DFT results

At the r2SCAN level, Lu6UO12 (R-3) shows an εs of 15.4.